Calculated properties

| crystal | space group | case | functional | remark | result |
|---|---|---|---|---|---|
| amorphous Ga40O60 (at.%) | - | holes trapped by the film itself, averaged over sites | hybrid DFT (HSE06) | this method failed its lab check; a learned potential made the glass | trap level Et − Ev (2+/+) 1.37 eV; trap depth Ec − Et (2+/+) 2.38 eV; trap level Et − Ev (+/0) 0.84 eV; trap depth Ec − Et (+/0) 2.91 eV; trap level Et − Ev (2+/0) 1.11 eV; trap depth Ec − Et (2+/0) 2.64 eV |
| Na2CaZrSi2O7F2 | P21/c | Li on Ca's site | DD-RSH-CAM | further charges may be stable | trap level Et − Ev (0/-) 3.22 eV; trap depth Ec − Et (0/-) 6.26 eV |
| ordered PbZr0.5Ti0.5O3 | R3m | O vacancy (V_O), Wyck. 9b, frac. coords. 0.17 0.83 0.29 | hybrid DFT (HSE06) | further charges may be stable | trap level Et − Ev (2+/0) 2.82 eV; trap depth Ec − Et (2+/0) 1.09 eV |
| CuAl3P2Se2 | P-4m2 | N on Se's site | r2SCAN with HSE06 band edges | further charges may be stable | trap level Et − Ev (0/-) 0.70 eV; trap depth Ec − Et (0/-) 1.21 eV |
| Cu2ZnSnS4 | Pmn21 | Zn on Sn's site | r2SCAN with HSE06 band edges | - | trap level Et − Ev (0/-) 0.09 eV; trap depth Ec − Et (0/-) 1.13 eV; trap level Et − Ev (-/2-) 0.40 eV; trap depth Ec − Et (-/2-) 0.82 eV |
| Bi6TeO12 | R-3 | antisite Te on the Bi sublattice (Te_Bi) | DD-RSH-CAM | - | trap level Et − Ev (+/-) 2.73 eV; trap depth Ec − Et (+/-) 1.40 eV |
| ordered Hf0.5Zr0.5O2 | Pc | La–Mg defect pair (La_Hf–Mg_Hf), atomically ordered alloy | DFT (r2SCAN) | the host may rearrange around La_Hf–Mg_Hf(+1) | trap level Et − Ev (+/0) -0.01 eV |
| diamond cubic Si | Fd-3m | Zn on Si's site next to interstitial Cr | hybrid DFT (HSE06) | - | trap level Et − Ev (+/0) 0.41 eV; trap depth Ec − Et (+/0) 0.74 eV; trap level Et − Ev (0/-) 0.88 eV; trap depth Ec − Et (0/-) 0.27 eV |
| o-HfO2 | Pca2_1 | vacancy–vacancy defect pair (V_O–V_O) | hybrid DFT (HSE06) | - | trap level Et − Ev (0/2-) 5.18 eV; trap depth Ec − Et (0/2-) 0.91 eV; trap level Et − Ev (2-/4-) 5.41 eV; trap depth Ec − Et (2-/4-) 0.67 eV |
| AgCd2AlTe4 | I-42m | Cr dopant on an Al site (Cr_Al) | hybrid DFT (HSE06) | - | trap level Et − Ev (+/0) 0.07 eV; trap depth Ec − Et (+/0) 1.76 eV; trap level Et − Ev (0/-) 0.72 eV; trap depth Ec − Et (0/-) 1.10 eV |
| orthorhombic LaInO3 | Pnma | F on O's site, site 4c at 0.46 0.25 0.61 | hybrid DFT (HSE06) | - | trap level Et − Ev (+/0) 4.29 eV; trap depth Ec − Et (+/0) 0.01 eV |
| monoclinic ZrO2 | P2_1/c | Ga–Ta defect pair (Ga_Zr–Ta_Zr) | PBE0 | - | trap level Et − Ev (+/0) 0.94 eV; trap level Et − Ev (0/-) 5.21 eV |
| ordered Hg0.75Zn0.25S | P-43m | Zn vacancy (V_Zn) | r2SCAN+rVV10 with HSE06 band edges | further charges may be stable | trap level Et − Ev (4+/2+) 0.36 eV; trap depth Ec − Et (4+/2+) 0.69 eV; trap level Et − Ev (0/2-) 0.58 eV; trap depth Ec − Et (0/2-) 0.46 eV |
| rock-salt CaSe | - | Y dopant on a Ca site (Y_Ca) | hybrid DFT (HSE06) | - | trap level Et − Ev (+/0) 2.92 eV; trap depth Ec − Et (+/0) 0.05 eV |
| Ag2InGaSe4 | I-4 | Mg on In's site | r2SCAN+rVV10 with HSE06 band edges | - | trap level Et − Ev (0/-) 0.05 eV; trap depth Ec − Et (0/-) 1.13 eV |
| La4Si2O7S3 | I4_1/amd | P dopant on a Si site (P_Si) | r2SCAN with HSE06 band edges | further charges may be stable | trap level Et − Ev (+/-) 3.05 eV; trap depth Ec − Et (+/-) 0.69 eV |
| Mg2SnS4 | Pnma | S on Sn's site | r2SCAN with HSE06 band edges | - | trap level Et − Ev (2+/0) 1.42 eV; trap depth Ec − Et (2+/0) 1.83 eV; trap level Et − Ev (0/-) 1.96 eV; trap depth Ec − Et (0/-) 1.28 eV; trap level Et − Ev (-/2-) 2.35 eV; trap depth Ec − Et (-/2-) 0.90 eV |
| Sm2O2(CN2) | P-3m1 | native Sm interstitial (Sm_i) | DD-RSH-CAM | further charges may be stable; 4f levels left out | trap level Et − Ev (0/-) 4.86 eV; trap depth Ec − Et (0/-) 1.24 eV; trap level Et − Ev (-/3-) 5.35 eV; trap depth Ec − Et (-/3-) 0.75 eV |
| 2H-MoS2 | - | P–Ti defect pair (P_S–Ti_Mo) | hybrid DFT (HSE06) | - | trap level Et − Ev (-/2-) 0.63 eV; trap depth Ec − Et (-/2-) 0.81 eV |
| amorphous Al25Hf12.5O62.5 (at.%) | - | Lu dopant on a Hf site (Lu_Hf), averaged over sites | hybrid DFT (HSE06) | this method failed its lab check; a learned potential made the glass | trap level Et − Ev (0/-) 0.98 eV; trap depth Ec − Et (0/-) 4.75 eV |
| ordered Mg0.5Zn0.5Se | R3m | Al dopant on a Zn site (Al_Zn) | r2SCAN+rVV10 with HSE06 band edges | - | trap level Et − Ev (+/0) 2.73 eV; trap depth Ec − Et (+/0) 0.04 eV |
| CdGeP2 chalcopyrite | - | antisite P on the Cd sublattice (P_Cd) | hybrid DFT (HSE06) | - | trap level Et − Ev (2+/+) 0.18 eV; trap depth Ec − Et (2+/+) 1.49 eV; trap level Et − Ev (+/0) 0.95 eV; trap depth Ec − Et (+/0) 0.72 eV; trap level Et − Ev (0/-) 1.14 eV; trap depth Ec − Et (0/-) 0.53 eV |
| BaAl2(P2O7)2 | P-1 | F dopant on an O site (F_O), Wyck. 2i, x/a = 0.23, y/b = 0.64, z/c = 0.98 | r2SCAN with HSE06 band edges | - | trap level Et − Ev (+/-) 4.09 eV; trap depth Ec − Et (+/-) 3.38 eV |
| HfSiO4 | I41/amd | F on O's site next to N on O's site | PBE0 | F_O–N_O(+5) may not be converged; the host may rearrange around F_O–N_O(+5) | trap level Et − Ev (5+/3+) 0.86 eV |
| C12H12CdCl2N2O2 | P-1 | N vacancy (V_N) | r2SCAN+rVV10 with HSE06 band edges | - | trap level Et − Ev (+/0) 1.81 eV; trap depth Ec − Et (+/0) 1.84 eV |
| HgGa4P4Se | R3m | Ni dopant on a Ga site (Ni_Ga), on the 3a site, fractional coordinates 0, 0, 0.59 | hybrid DFT (HSE06) | - | trap level Et − Ev (0/-) 0.02 eV; trap depth Ec − Et (0/-) 1.62 eV; trap level Et − Ev (-/2-) 1.19 eV; trap depth Ec − Et (-/2-) 0.44 eV |
| T-YTaO4 | - | O vacancy (V_O) | hybrid DFT (HSE06) | further charges may be stable | trap level Et − Ev (2+/+) 3.55 eV; trap depth Ec − Et (2+/+) 2.50 eV; trap level Et − Ev (+/0) 4.03 eV; trap depth Ec − Et (+/0) 2.02 eV |
| Ca2LaNbO6 | Pc | Zr dopant on a La site (Zr_La) | hybrid DFT (HSE06) | - | trap level Et − Ev (+/0) 4.31 eV; trap depth Ec − Et (+/0) 0.79 eV |
| Hf2N2Se | P63/mmc | interstitial Hf | r2SCAN with HSE06 band edges | further charges may be stable | trap level Et − Ev (4+/3+) 0.57 eV; trap depth Ec − Et (4+/3+) 0.90 eV; trap level Et − Ev (3+/2+) 0.91 eV; trap depth Ec − Et (3+/2+) 0.56 eV |
| BaP10 | Cmc2_1 | Ge dopant on a P site (Ge_P), on the 4a site, fractional coordinates 0, 0.41, 0.22 | r2SCAN with HSE06 band edges | - | trap level Et − Ev (+/0) 0.60 eV; trap depth Ec − Et (+/0) 1.35 eV; trap level Et − Ev (0/-) 0.83 eV; trap depth Ec − Et (0/-) 1.11 eV |
| Mg4Sb2O9 | P-3c1 | O vacancy (V_O), Wyckoff position 6f (0.29, 0, 0.25) | DD-RSH-CAM | - | trap level Et − Ev (2+/+) 4.21 eV; trap depth Ec − Et (2+/+) 2.45 eV; trap level Et − Ev (+/0) 4.46 eV; trap depth Ec − Et (+/0) 2.19 eV; trap level Et − Ev (0/-) 6.17 eV |
| α-quartz GeO2 | - | F dopant on an O site (F_O) | hybrid DFT (HSE06) | - | trap level Et − Ev (+/-) 4.16 eV; trap depth Ec − Et (+/-) 1.43 eV |